Calculated properties

Crystal, Symmetry, Theory, Mean atoms-in-molecules (AIM) charge on K [e], Mean atoms-in-molecules (AIM) charge on V [e], Mean atoms-in-molecules (AIM) charge on O [e]
potassium trivanadate (KV₃O₈), "P2₁/m, No. 11", r2SCAN, 0.91, 2.29, -0.97